Calculated properties

Calculations on Rb2AgCuBr4Cl2 in I4/mmm with r2SCAN+U+rVV10 yield an average Bader volume of Rb of 28.0 Å^3, an average Bader volume of Ag of 16.5 Å^3, an average Bader volume of Cu of 11.4 Å^3, an average Bader volume of Br of 32.9 Å^3 and an average Bader volume of Cl of 29.3 Å^3.
Calculations on Cs$_{3}$AuS$_{2}$ in No. 167 with r2SCAN+rVV10 yield an average Bader volume of Cs of 40.4 Å^3, an average Bader volume of Au of 34.7 Å^3 and an average Bader volume of S of 36.8 Å^3.
With r2SCAN+rVV10, we obtain for C$_{16}$H$_{16}$Cl$_{2}$GaNO$_{3}$ in No. 2 an average Bader volume of N of 13.4 Å^3, an average Bader volume of H of 6.5 Å^3, an average Bader volume of Ga of 9.6 Å^3, an average Bader volume of C of 10.0 Å^3, an average Bader volume of O of 13.7 Å^3 and an average Bader volume of Cl of 31.3 Å^3.
Calculations on Ca2MnIr4P3 in P-4m2 with r2SCAN meta-GGA yield an average Bader volume of Ca of 12.1 Å^3, an average Bader volume of Mn of 11.1 Å^3, an average Bader volume of Ir of 20.4 Å^3 and an average Bader volume of P of 15.1 Å^3.
With r2SCAN+rVV10, we obtain for C20H12N4NiS8 in P-1 an average Bader volume of Ni of 13.3 Å^3, an average Bader volume of C of 9.4 Å^3, an average Bader volume of N of 21.5 Å^3, an average Bader volume of H of 6.4 Å^3 and an average Bader volume of S of 23.7 Å^3.
With r2SCAN+U, we obtain for Ca$_{2}$Cr$_{2}$O$_{7}$ in No. 2 an average Bader volume of Ca of 11.9 Å^3, an average Bader volume of Cr of 7.3 Å^3 and an average Bader volume of O of 14.7 Å^3.
With r2SCAN+rVV10, we obtain for AgTe2 in Pnnm an average Bader volume of Ag of 19.9 Å^3 and an average Bader volume of Te of 33.2 Å^3.
Calculations on ScZr$_{2}$Ni$_{4}$Ge$_{4}$ in No. 71 with r2SCAN meta-GGA yield an average Bader volume of Sc of 11.2 Å^3, an average Bader volume of Zr of 13.6 Å^3, an average Bader volume of Ni of 13.3 Å^3 and an average Bader volume of Ge of 18.4 Å^3.
Calculations on Re$_{2}$O$_{4}$Cl$_{5}$ in No. 2 with r2SCAN+rVV10 yield an average Bader volume of Re of 11.9 Å^3, an average Bader volume of O of 16.4 Å^3 and an average Bader volume of Cl of 28.7 Å^3.
With r2SCAN+U, we obtain for CsTlPuCl$_{6}$ in No. 9 an average Bader volume of Cs of 37.7 Å^3, an average Bader volume of Tl of 35.4 Å^3, an average Bader volume of Pu of 17.8 Å^3 and an average Bader volume of Cl of 33.3 Å^3.
Calculations on Ni$_{2}$Pd$_{3}$Pt in No. 12 with r2SCAN meta-GGA yield an average Bader volume of Ni of 10.6 Å^3, an average Bader volume of Pd of 14.9 Å^3 and an average Bader volume of Pt of 16.8 Å^3.
With r2SCAN meta-GGA, we obtain for BaAg3Si2 in C2/m an average Bader volume of Ba of 26.8 Å^3, an average Bader volume of Ag of 20.1 Å^3 and an average Bader volume of Si of 20.9 Å^3.